First-principles data

1. KLiMgSiS4 in Pca21: r²SCAN+rVV10 total magnetic moment per atom 0.00 μB/atom